DFT results

compound & symmetry & method & interband ε$_{2}$ averaged over 800–2500 nm \\
\hline
Y2Pt3ZnSi4 & P-4m2 & DFT-r2SCAN & 25 \\
EuGaAl$_{3}$ & I4mm & DFT-r2SCAN & 33 \\
NaCl-type dysprosium monoselenide & - & DFT-r2SCAN & 2.1 \\
Ca$_{5}$In$_{2}$Si$_{2}$ & Cmce & DFT-r2SCAN & 25 \\
manganese(III) fluoride & Pm-3m & r2SCAN+U & 3.7 \\
Sc6Sb2AsSe3 & C2/m & DFT-r2SCAN & 9.3 \\
HfPt$_{5}$P & P4/mmm & DFT-r2SCAN & 27 \\
Au$_{8}$In & I4/mmm & DFT-r2SCAN & 16 \\
Zr2PI2 & P-3m1 & r2SCAN+rVV10 & 6.3 \\
CaCo$_{2}$Si & R-3m & DFT-r2SCAN & 13 \\
Sc4MgPdAl2 & R-3m & DFT-r2SCAN & 30 \\
Zr5Ge3Si & P63/mcm & DFT-r2SCAN & 26 \\
AgAuZn & Imm2 & DFT-r2SCAN & 21 \\
SrHfRh & P4/nmm & DFT-r2SCAN & 20 \\